## rhombohedral NaYSe₂ in R-3m
r2SCAN+rVV10 results
maximum eigenvalue of the hole effective-mass tensor: 2.33 m₀
separation ΔE between the top valence band and the next lower band at the hole band edge: 0.00 eV
smallest splitting between the lowest and next conduction bands near the conduction band minimum: 2.29 eV
smallest separation ΔE_min to the next band for near-edge hole states: 0.00 eV

## orthorhombic silver copper sulfide in Cmme
DFT (r2SCAN) results
maximum eigenvalue of the hole effective-mass tensor: 0.964 m₀
separation ΔE between the top valence band and the next lower band at the hole band edge: 0.02 eV
heavier-carrier mean m*: 0.63 m₀